First-principles data

VRhMnSe$_4$ (No. 1); r2SCAN; electron mass (at 28° from the normal to the bc plane) 0.49 m_e; electron mass (at 4° from [1−1−1]) 0.55 m_e; electron mass (at 2° from [1−11]) 1.9 m_e
VAg$_2$LiO$_4$ (No. 82); r2SCAN; electron mass (in the ab plane) 0.69 m_e; electron mass (along c) 1.1 m_e
Cs3Rb2AgCl6 (C2/m); r2SCAN+rVV10; electron mass (at 14° from the normal to the bc plane) 0.45 m_e; electron mass (across that direction) 0.46 m_e